Calculated properties

Sr2RuMnO6 in P4/mcc was studied in CHGNet 0.3.0 (machine-learned potential), where its volume of the unit cell (Z = 2) equals 250.2 Å³ and its volume per atom equals 12.51 Å³.
Within HSE, Zn2CdMg2S5 in R3m, No. 160 is found to have a volume of the unit cell (hexagonal axes, 30 atoms) of 663.4 Å³.
PbGe7 in Pmm2, No. 25 was studied in GFN1-xTB (tight binding), where its volume of the unit cell equals 209.0 Å³ and its number of atoms in the cell equals 8.
Ni4MnGe6 in I-42m, No. 121 was studied in r²SCAN, where its volume of the unit cell equals 329.8 Å³ and its number of atoms in the cell equals 22.
Within r²SCAN, Ag2Sr in Imma, No. 74 is found to have a volume of the unit cell (12 atoms) of 306.4 Å³.
Bi2PtSr4 in I-42d, No. 122 was studied in r²SCAN, where its volume of the unit cell equals 970.8 Å³ and its number of formula units Z equals 4.
ZnCdRb2F6 in Fm-3m, No. 225 was studied in CAM-B3LYP, where its volume of the unit cell equals 622.5 Å³ and its number of atoms in the cell equals 40.
SnSrS3 in Pnma, No. 62 was studied in r²SCAN+rVV10, where its volume of the unit cell (20 atoms) equals 451.8 Å³ and its volume per atom equals 22.59 Å³.
Within MACE-MPA-0 (machine-learned potential), Sc8Si in I4/mmm, No. 139 is found to have a volume of the unit cell (Z = 2) of 402.9 Å³.
K in Im-3m, No. 229 was studied in rev-vdW-DF2, where its volume of the unit cell (2 atoms) equals 143.9 Å³.
SnNH2F in P2_1/m, No. 11 was studied in HSE06+D3, where its volume of the unit cell equals 116.4 Å³, its number of atoms in the cell equals 10 and its volume per atom equals 11.64 Å³.
MgCd2HgSTe3 in Pm was studied in PET-OMat-S (machine-learned potential), where its volume of the unit cell equals 266.0 Å³ and its number of formula units Z equals 1.
AuLuSrS3 in Cmcm, No. 63 was studied in GGA-PBEsol, where its volume of the unit cell (Z = 4) equals 513.4 Å³.
AuCu2La8 in C2/m, No. 12 was studied in r²SCAN, where its volume of the unit cell (Z = 2) equals 671.0 Å³.
Within GGA-PBEsol, TcCsF6 in R-3m, No. 166 is found to have a volume of the unit cell (hexagonal axes) of 442.3 Å³ and a number of atoms in the cell of 24.
Within r²SCAN+U, WCoBi3O9 in P2_1, No. 4 is found to have a volume of the unit cell of 371.3 Å³ and a number of atoms in the cell of 28.